Simulation summary

PBEsol+D3(BJ) gives GeBiTe3 (R-3) a unit-cell volume (hexagonal axes, 30 atoms) of 905.7 Å³.
PET-MAD-S 1.6 (machine-learned potential) gives C$_{3}$Ge$_{12}$Si (R3m) a unit-cell volume (hexagonal axes) of 876.4 Å³ and a number of formula units Z of 3.
r2SCAN+rVV10 predicts that Ca$_{4}$SnAs$_{4}$ (P2$_{1}$) has a unit-cell volume (18 atoms) of 471.4 Å³.
PET-OMAD-S (machine-learned potential) gives Ag$_{4}$Al$_{3}$GaS$_{8}$ (C2) a unit-cell volume (32 atoms) of 663.9 Å³.
r2SCAN meta-GGA predicts that CrMnAl$_{4}$ (P4/mmm) has a unit-cell volume (6 atoms) of 84.48 Å³.
PET-OMat-S (machine-learned potential) predicts that LiAgHgSnS$_{3}$Te (Cc) has a unit-cell volume of 855.4 Å³ and a number of formula units Z of 4.
r2SCAN meta-GGA gives Mn2Co3Al (P-3m1) a unit-cell volume of 68.22 Å³ and a number of formula units Z of 1.
r2SCAN meta-GGA gives Ba$_{3}$AlSb$_{3}$ (Cmce) a unit-cell volume of 2195 Å³, a number of atoms in the cell of 56 and a volume per atom of 39.19 Å³.
r2SCAN meta-GGA predicts that ferroelectric NaNO$_{2}$ has a unit-cell volume (Z = 2) of 103.6 Å³ and a volume per atom of 12.96 Å³.
DFT (PBEsol) gives Sc$_{3}$As$_{2}$Se (P$\bar{3}$m1) a unit-cell volume of 119.3 Å³ and a number of atoms in the cell of 6.
TM predicts that Pb5SSe2Te2 (I4mm) has a unit-cell volume of 609.9 Å³ and a number of formula units Z of 2.
MS-B86bl gives HfPd2In (P4/mmm) a unit-cell volume (4 atoms) of 71.87 Å³ and a volume per atom of 17.97 Å³.
r2SCAN meta-GGA predicts that ScZrTiOs$_{3}$ (Amm2) has a unit-cell volume of 194.2 Å³ and a number of formula units Z of 2.
r2SCAN meta-GGA gives Ni$_{2}$ZrGe (Pnma) a unit-cell volume (Z = 4) of 228.5 Å³ and a volume per atom of 14.28 Å³.
r2SCAN+rVV10 predicts that SnCuO$_{2}$ (Cm) has a unit-cell volume of 226.0 Å³ and a number of atoms in the cell of 16.
rigid-ion Morse (force field) gives GeO$_{2}$ (P6$_{3}$/mmc) a unit-cell volume (12 atoms) of 249.6 Å³ and a volume per atom of 20.80 Å³.
DFT (PBEsol) predicts that MgLa$_{2}$O$_{4}$ (I4/mmm) has a unit-cell volume (14 atoms) of 186.3 Å³ and a volume per atom of 13.30 Å³.
r2SCAN meta-GGA gives Mg$_{3}$Hf$_{4}$Al$_{6}$ (P6/mmm) a unit-cell volume (13 atoms) of 250.0 Å³ and a volume per atom of 19.23 Å³.
GFN1-xTB (tight binding) gives WMoS2Se2 (P-6m2) a unit-cell volume of 109.2 Å³, a number of formula units Z of 1 and a volume per atom of 18.20 Å³.
r2SCAN meta-GGA predicts that YbNi2Si2 (I4/mmm) has a unit-cell volume (10 atoms) of 146.6 Å³ and a volume per atom of 14.66 Å³.
HSE06 hybrid DFT predicts that BaCuPb$_{2}$ (Cmcm) has a unit-cell volume (Z = 4) of 478.2 Å³.
AM05 predicts that NbCuNi$_{6}$ (Cmmm) has a unit-cell volume of 180.7 Å³ and a number of atoms in the cell of 16.
HSEsol predicts that NaCaLuF6 (Imm2) has a unit-cell volume of 229.5 Å³, a number of formula units Z of 2 and a volume per atom of 12.75 Å³.
HSE06 hybrid DFT predicts that AgScGeS$_{4}$ (I$\bar{4}$) has a unit-cell volume (14 atoms) of 359.0 Å³ and a volume per atom of 25.64 Å³.
r2SCAN meta-GGA predicts that BaPdZn (P4/nmm) has a unit-cell volume (Z = 2) of 158.1 Å³.
MACE-MPA-0 (machine-learned potential) predicts that Li3CuAgO4 (Cm) has a unit-cell volume (18 atoms) of 197.8 Å³.
SevenNet-l3i5 (machine-learned potential) predicts that Mg$_{2}$SnGeS$_{6}$ (R3) has a unit-cell volume (hexagonal axes) of 613.7 Å³ and a number of formula units Z of 3.
vdW-DF-C09 gives Cd$_{4}$SnS$_{5}$ (R$\bar{3}$m) a unit-cell volume (hexagonal axes, 30 atoms) of 622.2 Å³.
SevenNet-l3i5 (machine-learned potential) gives MoMnB8 (P2/m, monoclinic) a unit-cell volume (10 atoms) of 80.96 Å³.
DFT (PBEsol) gives LiTaO$_{3}$ (Pnma) a unit-cell volume of 203.2 Å³, a number of formula units Z of 4 and a volume per atom of 10.16 Å³.
r2SCAN+rVV10 predicts that trechmannite (AgAsS$_{2}$) has a unit-cell volume (hexagonal axes) of 1529 Å³ and a number of atoms in the cell of 72.
DFT (PBE) gives SrCaTi$_{2}$O$_{6}$ (P4/mmm) a unit-cell volume of 119.9 Å³, a number of formula units Z of 1 and a volume per atom of 11.99 Å³.